Within r2SCAN+U+rVV10, Na6VI8 in Fm-3m, no. 225 is found to have an avg. Bader vol. (Na) of 10.0 Å³, an avg. Bader vol. (V) of 14.0 Å³ and an avg. Bader vol. (I) of 53.1 Å³.